Calculated properties

According to r2SCAN with HSE06 band edges, Cl_O in CaGeO3 (P-1) (Wyckoff position 2i (0.09, 0.1, 0.1), at the chemical potential limit that most favours the defect) has a ΔE_f(q = +1) with the Fermi energy at the VBM of -1.34 eV, a ΔE_f(q = 0) with the Fermi energy at the VBM of 2.68 eV and a ΔE_f(q = -1) with the Fermi energy at the VBM of 5.82 eV.
According to r2SCAN with HSE06 band edges, La_Sr in ScCuSrSe3 (P21/m) (at the chemical potential limit most favorable to the defect) has a ΔE_f(q = +1) with the Fermi energy at the VBM of -0.32 eV and a ΔE_f(q = 0) with the Fermi energy at the VBM of 0.95 eV.
At the r2SCAN with HSE06 band edges level, Cu vacancy in AgCuS (Pnma) (in the growth that favours it most) shows a ΔE_f(q = 0) with the Fermi energy at the VBM of 0.63 eV and a ΔE_f(q = -1) with the Fermi energy at the VBM of 0.67 eV.
According to r2SCAN+rVV10 with HSE06 band edges, F on S's site in CsCuS4 (P212121) (site 4a at 0.18 0.9 0.1, in the growth that favours it most) has a ΔE_f(q = +1) with the Fermi energy at the VBM of 0.75 eV, a ΔE_f(q = 0) with the Fermi energy at the VBM of 1.30 eV and a ΔE_f(q = -1) with the Fermi energy at the VBM of 2.66 eV.